First-principles data

Within strained cells' stresses (r2SCAN+rVV10), ScInSe2 (R-3m) (temperature: 600, bands: hse06, carriers: electrons, doping: 19) is found to have a longitudinal modulus, as AMSET was given it of 86 GPa.